Formula & Space group & Functional & K$_0$ [GPa] \\
\hline
GaAlO2 & R-3m & DFT-r2SCAN & 177 \\
lanthanum copper nitride (La$_3$CuN$_3$) & P4/mmm, #123 & DFT-r2SCAN & 122 \\
intermetallic Au$_2$TiAl & Fm$\bar{3}$m, #225 & DFT-r2SCAN & 156 \\
Na$_2$Zn(PO$_4$)(OH) & P2$_1$/c, #14 & DFT-r2SCAN & 56 \\
Ti$_4$GeN$_3$ & P6$_3$/mmc, #194 & DFT-r2SCAN & 225 \\
intermetallic BaPt$_5$ & P6/mmm, #191 & DFT-r2SCAN & 165 \\
Tl$_2$SiSe$_3$ & P$\bar{1}$, #2 & r2SCAN+rVV10 & 22 \\
MnScCr2Se6 & R3 & DFT-r2SCAN & 74 \\
cesium indium telluride (CsInTe$_2$) & I$\bar{4}$m2, #119 & MACE-MPA-0 (machine-learned potential) & 19 \\
BaTa$_2$As$_2$O$_{11}$ & R$\bar{3}$m, #166 & SevenNet-l3i5 (machine-learned potential) & 73 \\
praseodymium aluminum hydride (PrAlH$_6$) & R$\bar{3}$m, #166 & DFT-r2SCAN & 73 \\
intermetallic La$_4$PdIn$_{12}$ & Im$\bar{3}$m, #229 & DFT-r2SCAN & 62 \\
silver manganese telluride (AgMnTe$_2$) & P2$_1$/m, #11 & r2SCAN+rVV10 & 40 \\
Pt2TiO6 & C2/m & r2SCAN+U & 183 \\
strontium copper niobium oxide (Sr$_3$CuNb$_2$O$_9$) & C2/m, #12 & DFT-r2SCAN & 145 \\
Y2AgGa8 & P4/mmm & DFT-r2SCAN & 73 \\
GaAl3N4 & P3m1 & r2SCAN+rVV10 & 210 \\
magnesium thallium phosphide (MgTl$_2$P$_2$) & P6$_3$/mmc, #194 & DFT-PBEsol & 51 \\
AgFe(SO$_4$)$_2$ & C2/m, #12 & r2SCAN+U & 48 \\
Ti$_4$GaC$_2$O & P$\bar{6}$m2, #187 & MACE-MPA-0 (machine-learned potential) & 152 \\
terbium scandium sulfide (TbScS$_3$) & Pnma, #62 & r2SCAN+rVV10 & 84 \\
intermetallic Mg$_5$Au$_2$ & P6$_3$/mmc, #194 & DFT-r2SCAN & 64 \\
aluminum telluride (Al$_2$Te$_3$) & I4$_1$md, #109 & PET-OMAD-S (machine-learned potential) & 17 \\
hafnium tin carbide (Hf$_5$Sn$_2$C$_3$) & R$\bar{3}$m, #166 & DFT-r2SCAN & 162 \\
zirconium tantalum nitride (ZrTaN) & P4/nmm, #129 & DFT-PBEsol & 230 \\
intermetallic PtCuAl$_4$ & P4/mmm, #123 & DFT-r2SCAN & 121 \\
LiCaBi & Pnma & r2SCAN+rVV10 & 35 \\
Sr16Co7PtMo8O48 & P-1 & r2SCAN+U & 141 \\
Tl$_4$As$_3$Bi & P$\bar{4}$3m, #215 & PET-OMAD-S (machine-learned potential) & 40 \\
cesium lead lanthanum fluoride (CsPbLaF$_6$) & P3, #143 & DFT-r2SCAN & 54 \\
LaCuAs & P63/mmc & DFT-PBEsol & 97 \\
HgCdI4 & I-4 & DFT (LDA) & 14 \\